compound, space group, functional, result
Fe2CoPd, R3m, PET-OMat-S (machine-learned potential), volume of the unit cell (hexagonal axes) 151.9 Å³; number of atoms in the cell 12; volume per atom 12.66 Å³
orthorhombic TiWV2Ge8, C222, DFT (r2SCAN), volume of the unit cell (Z = 2) 361.5 Å³
Sn2Pb4C3Ge3, P3m1, DFT (LDA), volume of the unit cell 271.8 Å³; number of formula units Z 1
orthorhombic YNiGa2, Cmcm, DFT-PBE, volume of the unit cell 279.7 Å³; number of formula units Z 4
fcc metallic silver, -, DFT (r2SCAN), volume of the unit cell 69.19 Å³; number of atoms in the cell 4
tetragonal Y4SiSe3, I4/mmm, DFT (r2SCAN), volume of the unit cell (Z = 2) 388.6 Å³; volume per atom 24.29 Å³
hexagonal CaPd2Al3, P6/mmm, DFT (r2SCAN), volume of the unit cell (18 atoms) 321.7 Å³; volume per atom 17.87 Å³
rhombohedral Ba24Sr7LaO32, R3m, r2SCAN0, volume of the unit cell (hexagonal axes) 3863 Å³; number of atoms in the cell 192
cubic Mg3HgTe4, P-43m, WC, volume of the unit cell 273.1 Å³; number of formula units Z 1; volume per atom 34.14 Å³
orthorhombic TlYbCl3, Pnma, r2SCAN+rVV10, volume of the unit cell 565.4 Å³; number of formula units Z 4
trigonal SbSe, P-3m1, r2SCAN+rVV10, volume of the unit cell (12 atoms) 336.6 Å³
trigonal InSiS3, P-31m, r2SCAN+D3(BJ), volume of the unit cell (Z = 2) 217.2 Å³
hexagonal MoSSe, P-6m2, PBE+D3(BJ), volume of the unit cell (6 atoms) 110.6 Å³; volume per atom 18.43 Å³
NdO2, Pa-3, DFT-PBE, volume of the unit cell 192.5 Å³; number of formula units Z 4; volume per atom 16.04 Å³
orthorhombic Ta2NbWB4, Amm2, DFT (r2SCAN), volume of the unit cell 176.3 Å³; number of atoms in the cell 16
chalcopyrite CdSnAs2, I-42d, DFT (r2SCAN), volume of the unit cell 454.4 Å³; number of formula units Z 4